Computed values

Task: estimate the DFT (PBEsol) result for Mg₂Zn₂S₃Te [Amm2, no. 38] (-2.4% uniaxial strain along [010]).
Answer: calculated Eg (direct) 0.978 eV

Task: estimate the HISS result for ordered Mg₀.₅Zn₀.₅Te [P4̄m2, no. 115].
Answer: calculated Eg (direct) 2.989 eV